DFT results

crystal & symmetry & theory & result \\
\hline
BaSbS2F & Pnma & HSE06+D3 & volume of the unit cell 455.8 Å³; number of formula units Z 4 \\
monoclinic NiVO$_4$ & #15 & HSE & unit cell volume (Z = 4) 268.6 Å³; volume per atom 11.19 Å³ \\
hexagonal ScTiAl$_6$ & #187 & optB86b-vdW & conventional cell volume 131.4 Å³; number of formula units Z 1 \\
tetragonal Rh$_4$Cu$_2$In$_2$BC & #139 & r²SCAN & unit cell volume 267.8 Å³; number of formula units Z 2; volume per atom 13.39 Å³ \\
tetragonal LaLu$_5$Ru$_2$Rh$_2$ & #99 & r²SCAN & unit cell volume (10 atoms) 219.1 Å³; volume per atom 21.91 Å³ \\
tetragonal HfSn$_2$ & #140 & r²SCAN & volume of the conventional unit cell 310.7 Å³; number of formula units Z 4; volume per atom 25.89 Å³ \\
monoclinic K$_3$MgZnBiO$_6$ & #5 & PET-OMat-S (machine-learned potential) & unit cell volume (Z = 2) 343.1 Å³; volume per atom 14.30 Å³ \\
rhombohedral Hg$_5$SeS$_4$ & #160 & r2SCAN+rVV10 & unit cell volume (hexagonal axes) 787.8 Å³; number of formula units Z 3 \\
monoclinic vanadium sesquioxide & #12 & r2SCAN+U & cell volume 542.0 Å³; number of atoms in the cell 40 \\
tetragonal TiCo$_8$ & #139 & SevenNet-0 (machine-learned potential) & conventional cell volume 199.8 Å³; number of atoms in the cell 18 \\
tulameenite (FePt$_2$Cu) & - & r²SCAN & unit cell volume 54.76 Å³; number of atoms in the cell 4; volume per atom 13.69 Å³ \\
Al4PAs2Sb & Pmm2 & PET-OMAD-S (machine-learned potential) & unit cell volume 188.8 Å³; number of atoms in the cell 8 \\
orthorhombic Na$_3$H$_2$(BH$_4$) & #36 & r²SCAN & volume of the unit cell 500.8 Å³; number of atoms in the cell 40; volume per atom 12.52 Å³ \\
cubic WSi & #221 & r²SCAN & unit-cell volume 28.00 Å³; number of formula units Z 1 \\
gallium phosphide & - & PET-OMAD-S (machine-learned potential) & unit cell volume (Z = 4) 160.9 Å³ \\
rhombohedral MnBi$_2$S$_4$ & #166 & rev-vdW-DF2 & unit cell volume (hexagonal axes) 491.1 Å³; number of formula units Z 3 \\
NaCaBN2 & I-4m2 & HSE & cell volume (10 atoms) 177.9 Å³ \\
tetragonal Na$_2$Zn & #140 & optB88-vdW & unit cell volume 302.4 Å³; number of formula units Z 4 \\
PdCo2 & P63/mmc & PET-OMat-S (machine-learned potential) & unit cell volume 77.03 Å³; number of atoms in the cell 6; volume per atom 12.84 Å³ \\
orthorhombic GeNb$_3$Te$_6$ & #62 & r2SCAN+D4 & unit cell volume 1078 Å³; number of formula units Z 4 \\
orthorhombic VCrB$_2$ & #38 & GGA-PBEsol & conventional cell volume (Z = 2) 67.88 Å³ \\
tetragonal MgB$_{50}$C$_2$ & #81 & r²SCAN & unit cell volume (Z = 1) 387.4 Å³ \\
rhombohedral InGaO$_3$ & #161 & MACE-MPA-0 (machine-learned potential) & unit-cell volume (hexagonal axes, Z = 6) 342.9 Å³; volume per atom 11.43 Å³ \\
orthorhombic CuOCl & #33 & HSE06+D3(BJ) & unit cell volume (48 atoms) 833.9 Å³ \\